According to r2SCAN+rVV10 with HSE06 band edges, the hexagonal BN(0001)/CeO2(111) heterojunction has a valence offset (film less substrate) of 1.29 eV and a conduction offset (film less substrate) of 3.33 eV.

At the HSE06 level, the InGaP2(001) [zincblende (100)]/AlAs(100) heterojunction, coincidence cell 2 (remark: not checked against measurements) shows a valence offset (film less substrate) of 0.15 eV and a conduction offset (film less substrate) of -0.03 eV.

According to r2SCAN+rVV10 with dielectric-dependent hybrid r2SCAN band edges, F-43m GaSb(110) on P-4m2 CdZnTe2(112) [zincblende (110)] (remark: not checked against measurements) has a valence offset (film less substrate) of 0.82 eV and a conduction offset (film less substrate) of -0.41 eV.

According to r2SCAN+rVV10 with HSE06 band edges, Fm-3m CaTe(100) on Pmn21 Te2SO7(010) has a valence offset (film less substrate) of 4.55 eV and a conduction offset (film less substrate) of 1.75 eV.

According to r2SCAN+rVV10 with HSE06 band edges, the SrMg2As2(0001)/Ge(110) heterojunction, coincidence cell 2 has a valence offset (film less substrate) of -1.10 eV and a conduction offset (film less substrate) of 0.0857 eV.

At the r2SCAN+rVV10 with HSE06 band edges level, Fm-3m PbS(100) on F-43m CdS(100) shows a valence offset (film less substrate) of 1.49 eV.

According to r2SCAN+rVV10 with HSE06 band edges, Pnma BaI2(001) on Pnma BaCl2(001) has a valence offset (film less substrate) of 2.29 eV and a conduction offset (film less substrate) of -0.07 eV.

According to r2SCAN+rVV10 with HSE06 band edges, Fm-3m NaCl(100) on P4/nmm Bi2OS2(001) has a valence offset (film less substrate) of -2.32 eV and a conduction offset (film less substrate) of 3.43 eV.